Computed values

| Formula | Space group | experiment | Theory | Remark | Result |
|---|---|---|---|---|---|
| CoNi4Be8 | R-3m | - | the RPA on formation and cohesion (on r2SCAN's orbitals) | from ferromagnetic hcp Co | formation energy by the RPA -0.31 eV per atom |
| alpha-CaH2 | - | formation enthalpy -181.5 kJ/mol (orthorhombic), cohesive energy 2.75 eV per atom | the RPA on formation and cohesion (on r2SCAN's orbitals) | - | formation energy by the RPA -0.64 eV per atom; cohesive energy by the RPA 2.71 eV per atom |